Calculated properties

Within PBEsol, CdPbSSe [R3m] is found to have a cell volume V (hexagonal axes, Z = 6) of 737.3 Å³.

TlCrSnS4 [Pm] was studied in r²SCAN+rVV10, where its cell volume V equals 169.6 Å³ and its number of atoms in the cell equals 7.

Within MS2, hexagonal CrH is found to have a cell volume V of 28.96 Å³ and a number of atoms in the cell of 4.

Sn4SSeTe2 [C2/m] was studied in PET-OMAD-S (machine-learned potential), where its cell volume V equals 445.4 Å³, its number of formula units Z equals 2 and its volume per atom equals 27.84 Å³.